Simulation summary

With r²SCAN, we obtain for CsCuSc2S4 (Cmcm) a computed band gap of 1.10 eV.